r²SCAN+rVV10 with HSE06 band edges run on monoclinic CdSnSbP (No. 9), substitutional carbon impurity at the antimony site, optimal growth conditions for forming the defect finished: formation energy with Fermi level at valence band top (charge 0) = 3.42 eV, formation energy with Fermi level at valence band top (charge -1) = 3.44 eV
r²SCAN+rVV10 with HSE06 band edges run on monoclinic MgHgSe2 (No. 8), selenium vacancy, 2a site (0.31, 0, 0.44), most favorable growth conditions for the defect (remark: further charges may be stable) finished: formation energy with Fermi level at valence band top (charge +2) = -0.16 eV, formation energy with Fermi level at valence band top (charge 0) = 1.51 eV